Within r2SCAN0, B1 barium sulfide is found to have a volume of the conventional unit cell (Z = 4) of 263.4 Å³ and a volume per atom of 32.93 Å³.

Within optPBE-vdW, Bi2Sb4O8S (space group P-1) is found to have a conventional cell volume (Z = 1) of 281.4 Å³.

Within HSE06, Zn2C2P3N (space group Cc) is found to have a volume of the conventional unit cell of 675.9 Å³ and a number of atoms in the cell of 32.

Cr3Li2Na2F12 (space group P4_2/n) was studied in r2SCAN+U, where its volume of the conventional unit cell (38 atoms) equals 427.1 Å³ and its volume per atom equals 11.24 Å³.

BaSr3Co4O12 (space group P1) was studied in r2SCAN+U, where its unit cell volume (20 atoms) equals 250.6 Å³ and its volume per atom equals 12.53 Å³.

IrRu2Si3 (space group P4/mmm) was studied in r2SCAN, where its conventional cell volume (Z = 1) equals 76.00 Å³ and its volume per atom equals 12.67 Å³.

FeLuSi2 (space group Cmcm) was studied in r2SCAN, where its cell volume (Z = 4) equals 255.5 Å³.

AlN (space group P63/mmc) was studied in LDA, where its volume of the unit cell equals 32.82 Å³, its number of atoms in the cell equals 4 and its volume per atom equals 8.205 Å³.

Within r2SCAN, Ca2MgSi2O7 (space group P-421m) is found to have a volume of the conventional unit cell (Z = 2) of 304.8 Å³.

Sn2Ni2Gd (space group P4/nmm) was studied in r2SCAN, where its volume of the conventional unit cell (10 atoms) equals 192.6 Å³.

Within MACE-MPA-0 (machine-learned potential), strontium sulfite (space group P2_1/m) is found to have a unit cell volume of 152.4 Å³ and a number of formula units Z of 2.

Within rev-vdW-DF2, NbW (space group Pm-3m) is found to have a volume of the conventional unit cell of 33.47 Å³ and a number of atoms in the cell of 2.